r2SCAN+rVV10 gives Ga2P2HCl (space group Pmn2_1, No. 31) a conventional cell volume (Z = 2) of 236.4 Å³.
r2SCAN+D3(BJ) predicts that P2TeO8 (space group C2/m) has a unit-cell volume (Z = 2) of 320.3 Å³.
r2SCAN predicts that GdZn3O4 (space group P-3m1, No. 164) has a volume of the conventional unit cell of 104.5 Å³ and a number of formula units Z of 1.
r2SCAN gives BaZnAl3 (space group I-4m2, No. 119) a conventional cell volume (Z = 2) of 231.3 Å³.
PET-MAD-S 1.6 (machine-learned potential) predicts that Na2Li4AsSb (space group Pmm2, No. 25) has a cell volume of 166.8 Å³ and a number of formula units Z of 1.
r2SCAN gives Cu6Mg3Zn4Al4Se16 (space group P1, No. 1) a cell volume of 735.9 Å³ and a number of atoms in the cell of 33.
r2SCAN+D4 gives zinc-blende HgTe a unit-cell volume of 280.8 Å³, a number of formula units Z of 4 and a volume per atom of 35.10 Å³.
r2SCAN predicts that GdAu3O6 (space group C2/c) has a cell volume (80 atoms) of 1100 Å³ and a volume per atom of 13.75 Å³.
PET-MAD-S 1.6 (machine-learned potential) gives ZrPd2Sb (space group P6_3/mmc, No. 194) a unit cell volume (Z = 2) of 149.8 Å³.
PBEsol gives CsCl-type CoGa a cell volume (Z = 1) of 22.90 Å³.
r2SCAN+rVV10 gives Be2PoTe (space group Pmc2_1, No. 26) a volume of the unit cell of 189.1 Å³ and a number of atoms in the cell of 8.
r2SCAN gives Pb8Se3S3 (space group C2/m, No. 12) a cell volume V of 801.9 Å³ and a number of formula units Z of 2.
SevenNet-0 (machine-learned potential) predicts that ScInN2 (space group P4/mmm) has a cell volume V (4 atoms) of 49.20 Å³.
LDA predicts that Sr4Te3S (space group Pm-3m) has a conventional cell volume (8 atoms) of 262.1 Å³.
r2SCAN predicts that NdZrIr (space group P4/nmm) has a cell volume (Z = 2) of 145.8 Å³ and a volume per atom of 24.30 Å³.
MACE-MPA-0 (machine-learned potential) gives Mn2Pt5Zn (space group Pbam, No. 55) a unit cell volume (16 atoms) of 239.9 Å³.
r2SCAN gives MgGe2O5 (space group P-1, No. 2) a cell volume V of 162.0 Å³ and a number of atoms in the cell of 16.
r2SCAN predicts that RhAuZn2 (space group Pmmm, No. 47) has a volume of the conventional unit cell of 57.52 Å³ and a number of formula units Z of 1.
GFN1-xTB (tight binding) gives Ga4P3Sb (space group Amm2) a unit-cell volume of 382.8 Å³, a number of formula units Z of 2 and a volume per atom of 23.92 Å³.
rev-vdW-DF2 gives WMo3Te8 (space group Imm2) a volume of the unit cell of 609.0 Å³, a number of atoms in the cell of 24 and a volume per atom of 25.38 Å³.
rev-vdW-DF2 predicts that CH3SI (space group P2_1, No. 4) has a conventional cell volume (Z = 2) of 203.8 Å³.
rVV10 gives MgCN2 (space group R-3m, No. 166) a volume of the unit cell (hexagonal axes, Z = 3) of 132.9 Å³.
r2SCAN predicts that InAl3Sb4 (space group Cm, No. 8) has a unit-cell volume of 493.5 Å³ and a number of formula units Z of 2.
r2SCAN gives Ru15GeB24 (space group P3m1) a volume of the unit cell (40 atoms) of 376.4 Å³.